Simulation summary

r2SCAN+U+rVV10 predicts that triclinic V$_8$Al$_2$ScNaK$_2$Si$_{14}$O$_{46}$ [P1] (remark: the magnetic order is undecided) has a magnetic moment of 4.00 μB per formula unit.

DFT-LDA gives tetragonal AlFe$_8$ [I4/mmm] a magnetic moment of 16.09 μB per formula unit.

HSE06 hybrid DFT gives orthorhombic AlMn [Cmcm] (remark: another spin order may be lower) a magnetic moment of 3.60 μB per formula unit.

DFT (PBEsol) gives trigonal CuPtCo [P3m1] (remark: another spin order may be lower) a magnetic moment of 1.88 μB per formula unit.

DFT (PBE) gives tetragonal Zr$_2$O$_3$S [P4/nmm] a magnetic moment of 0.00 μB per formula unit.

r2SCAN meta-GGA gives rhombohedral RuRbO$_3$ [R$\bar{3}$] a magnetic moment of 0.00 μB per formula unit.

r2SCAN meta-GGA predicts that La3In7 [Cmmm] has a magnetic moment of 0.00 μB per formula unit.

r2SCAN meta-GGA gives hexagonal Ga$_3$Mo$_3$Nb$_2$ [P6$_3$/mcm] a magnetic moment of 0.00 μB per formula unit.

r2SCAN meta-GGA gives monoclinic Ag$_2$PdRhBa$_4$ [Pm] a magnetic moment of 0.00 μB per formula unit.

PBEsol+SOC predicts that tetragonal NiPdPt$_2$Co$_2$ [P4mm] (remark: another spin order may be lower) has a magnetic moment of 5.36 μB per formula unit.

r2SCAN+rVV10 gives rhombohedral FeTeBr [R3m] (remark: not the ground state; doubtful: it relaxed to a cell whose proportions differ from the given one's by over 8%) a magnetic moment of 3.71 μB per formula unit.

r2SCAN+U+rVV10 gives CuB2O4 [Pbam] a magnetic moment of 0.00 μB per formula unit.